DFT results

zircon-type TmVO4 by r2SCAN meta-GGA → unit cell volume (Z = 4) 307.0 Å³
B4N3P (P-6m2) by GFN1-xTB (tight binding) (remark: doubtful: it relaxed to a cell whose proportions differ from the given one's by over 8%) → unit cell volume (8 atoms) 83.99 Å³, volume per atom 10.50 Å³
Mn2NiSn (F-43m) by PET-OMat-S (machine-learned potential) (remark: not the ground state) → unit cell volume (Z = 4) 224.3 Å³
Sc3Te2S2 (C2/m) by r2SCAN+rVV10 → unit cell volume (14 atoms) 328.7 Å³, volume per atom 23.48 Å³
CsRb (Pmma) by r2SCAN meta-GGA → unit cell volume 431.8 Å³, number of formula units Z 2
PbHgSe2 (P-4m2) by DFT (PBE) → unit cell volume (Z = 1) 143.0 Å³
NiFeS4 (P21/c) by r2SCAN meta-GGA → unit cell volume (Z = 2) 170.2 Å³
Cu2O (Pn-3m) by r2SCAN+rVV10 → unit cell volume (6 atoms) 76.43 Å³